Compound	Symmetry	Method	Unit-cell volume [Å³]	Number of formula units Z
SrRuO₄F	C2/m, no. 12	HSE	549.6	4